Calculated properties

Q: What does DFT-r2SCAN give for Sb₂(SO₄)₃ (space group P2₁/c)?
A: The electrons per atom (filled shells, O 2p) is 4.9 and the band centre from the valence band top (filled shells, O 2p) is -3.31 eV.

Q: What does r2SCAN+rVV10 give for 4H-SnSe2 (space group P63mc)?
A: The electrons per atom (filled shells, Sn 5s) is 1.3, the band centre from the valence band top (filled shells, Sn 5s) is -7.38 eV, the electrons per atom (filled shells, Sn 5p) is 2.1, the electrons per atom (filled shells, Se 4p) is 4.4 and the band centre from the valence band top (filled shells, Se 4p) is -1.96 eV.

Task: estimate the DFT-r2SCAN result for tetragonal Cu₂S.
Answer: electrons per atom (filled shells, Cu 3d) 9.8, band centre from the valence band top (filled shells, Cu 3d) -2.47 eV, electrons per atom (filled shells, S 3p) 5.0 and band centre from the valence band top (filled shells, S 3p) -4.64 eV

Task: estimate the DFT-r2SCAN result for Pr(HCO₂)₃ (space group R3m).
Answer: electrons per atom (filled shells, O 2p) 4.7 and band centre from the valence band top (filled shells, O 2p) -2.95 eV

Q: What does DFT-r2SCAN give for Ag₂Au₉Ge (space group P4/mmm)?
A: The electrons per atom (filled shells, Ag 4d) is 9.9, the band centre from the Fermi level (filled shells, Ag 4d) is -4.54 eV, the electrons per atom (filled shells, Au 5d) is 9.8, the band centre from the Fermi level (filled shells, Au 5d) is -4.33 eV, the electrons per atom (filled shells, Ge 4s) is 1.8 and the band centre from the Fermi level (filled shells, Ge 4s) is -7.95 eV.

Task: estimate the DFT-r2SCAN result for CaLaPd₈B₂ (space group P6/mmm).
Answer: electrons per atom (filled shells, La 5d) 1.9, band centre from the Fermi level (filled shells, La 5d) -2.49 eV, electrons per atom (filled shells, La 4f) 0.2, band centre from the Fermi level (filled shells, La 4f) -1.94 eV, electrons per atom (filled shells, Pd 4d) 9.3 and band centre from the Fermi level (filled shells, Pd 4d) -3.22 eV

Task: estimate the r2SCAN+rVV10 result for Ra₂OBrF (space group P3m1).
Answer: electrons per atom (filled shells, O 2p) 5.5, band centre from the valence band top (filled shells, O 2p) -0.38 eV, electrons per atom (filled shells, Br 4p) 5.8, band centre from the valence band top (filled shells, Br 4p) -2.67 eV, electrons per atom (filled shells, F 2p) 5.8 and band centre from the valence band top (filled shells, F 2p) -4.48 eV

Q: What does r2SCAN+U give for PuNb₂O₈ (space group C2/m)?
A: The electrons per atom (filled shells, O 2p) is 4.6 and the band centre from the valence band top (filled shells, O 2p) is -2.47 eV.

Q: What does DFT-r2SCAN give for Mg₉InSn₂ (space group P4/mmm)?
A: The electrons per atom (filled shells, In 5s) is 1.7, the band centre from the Fermi level (filled shells, In 5s) is -5.61 eV, the electrons per atom (filled shells, In 5p) is 3.6, the band centre from the Fermi level (filled shells, In 5p) is -2.46 eV, the electrons per atom (filled shells, Sn 5s) is 1.8 and the band centre from the Fermi level (filled shells, Sn 5s) is -7.51 eV.

Task: estimate the DFT-r2SCAN result for Sc₂FePt₃Si₄ (space group P4̄m2).
Answer: electrons per atom (filled shells, Si 3p) 3.0 and band centre from the Fermi level (filled shells, Si 3p) -4.35 eV

Task: estimate the DFT-r2SCAN result for Na2RhH2F8 (space group C2/m).
Answer: electrons per atom (filled shells, Rh 4d) 6.6, band centre from the valence band top (filled shells, Rh 4d) -3.18 eV, electrons per atom (filled shells, H 1s) 0.3, band centre from the valence band top (filled shells, H 1s) -7.27 eV, electrons per atom (filled shells, F 2p) 5.6 and band centre from the valence band top (filled shells, F 2p) -3.63 eV

Q: What does DFT-r2SCAN give for EuYbPd₂Pb₄ (space group Amm2)?
A: The electrons per atom (filled shells, Pb 6p) is 2.5 and the band centre from the Fermi level (filled shells, Pb 6p) is -2.65 eV.

Task: estimate the DFT-r2SCAN result for Ti₈Pt₃Ag (space group P4/mmm).
Answer: electrons per atom (filled shells, Ti 3d) 2.9, band centre from the Fermi level (filled shells, Ti 3d) -1.66 eV, electrons per atom (filled shells, Pt 5d) 8.9, band centre from the Fermi level (filled shells, Pt 5d) -4.37 eV, electrons per atom (filled shells, Ag 4d) 9.7 and band centre from the Fermi level (filled shells, Ag 4d) -5.38 eV

Task: estimate the DFT-r2SCAN result for Sc₂TiIr₅B₂ (space group P4/mbm).
Answer: electrons per atom (filled shells, Sc 3d) 1.8, band centre from the Fermi level (filled shells, Sc 3d) -3.33 eV, electrons per atom (filled shells, Ti 3d) 2.8, band centre from the Fermi level (filled shells, Ti 3d) -3.21 eV, electrons per atom (filled shells, Ir 5d) 7.9 and band centre from the Fermi level (filled shells, Ir 5d) -3.90 eV

Task: estimate the DFT-r2SCAN result for cubic ZnO₂.
Answer: electrons per atom (filled shells, Zn 3d) 9.9, band centre from the valence band top (filled shells, Zn 3d) -5.28 eV, electrons per atom (filled shells, O 2p) 4.6 and band centre from the valence band top (filled shells, O 2p) -4.60 eV

Q: What does DFT-r2SCAN give for Pu2Ni2Sn (space group P4/mbm)?
A: The electrons per atom (filled shells, Sn 5s) is 1.2, the band centre from the Fermi level (filled shells, Sn 5s) is -7.71 eV, the electrons per atom (filled shells, Sn 5p) is 2.4 and the band centre from the Fermi level (filled shells, Sn 5p) is -2.76 eV.

Task: estimate the DFT-r2SCAN result for Sc₃Pd₃In₂Sn (space group Amm2).
Answer: electrons per atom (filled shells, In 5p) 2.5, band centre from the Fermi level (filled shells, In 5p) -2.51 eV, electrons per atom (filled shells, Sn 5s) 1.4, band centre from the Fermi level (filled shells, Sn 5s) -7.96 eV, electrons per atom (filled shells, Sn 5p) 3.0 and band centre from the Fermi level (filled shells, Sn 5p) -3.08 eV

Task: estimate the r2SCAN+U+rVV10 result for Mn₄(C₂O₄)(PO₄)₂·2H₂O (space group P2₁/c).
Answer: electrons per atom (filled shells, P 3p) 1.0, band centre from the valence band top (filled shells, P 3p) -6.36 eV, electrons per atom (filled shells, O 2p) 5.0 and band centre from the valence band top (filled shells, O 2p) -4.55 eV

Q: What does DFT-r2SCAN give for BaMg₃GeN₄ (space group Cm)?
A: The electrons per atom (filled shells, N 2p) is 4.8 and the band centre from the valence band top (filled shells, N 2p) is -1.83 eV.

Task: estimate the DFT-r2SCAN result for BaCo₂Sn₂ (space group C2/c).
Answer: electrons per atom (filled shells, Ba 5p) 6.0, band centre from the Fermi level (filled shells, Ba 5p) -13.64 eV, electrons per atom (filled shells, Co 3d) 7.8, band centre from the Fermi level (filled shells, Co 3d) -2.20 eV, electrons per atom (filled shells, Sn 5s) 1.6 and band centre from the Fermi level (filled shells, Sn 5s) -7.51 eV

Q: What does DFT-r2SCAN give for Ir5CuZn6 (space group Cmmm)?
A: The electrons per atom (filled shells, Ir 5d) is 8.5, the band centre from the Fermi level (filled shells, Ir 5d) is -2.31 eV, the electrons per atom (filled shells, Cu 3d) is 9.8, the band centre from the Fermi level (filled shells, Cu 3d) is -2.91 eV, the electrons per atom (filled shells, Zn 3d) is 10 and the band centre from the Fermi level (filled shells, Zn 3d) is -6.96 eV.

Q: What does r2SCAN+U give for PbFe₂(P₂O₇)₂ (space group P1̄)?
A: The electrons per atom (filled shells, P 3p) is 1.1, the band centre from the valence band top (filled shells, P 3p) is -5.40 eV, the electrons per atom (filled shells, O 2p) is 5.1 and the band centre from the valence band top (filled shells, O 2p) is -2.99 eV.

Task: estimate the DFT-r2SCAN result for Sc₃Zr₃NiTe₂ (space group P6̄2m).
Answer: electrons per atom (filled shells, Sc 3d) 2.0, band centre from the Fermi level (filled shells, Sc 3d) -1.51 eV, electrons per atom (filled shells, Zr 4d) 3.2, band centre from the Fermi level (filled shells, Zr 4d) -1.61 eV, electrons per atom (filled shells, Ni 3d) 8.7 and band centre from the Fermi level (filled shells, Ni 3d) -2.63 eV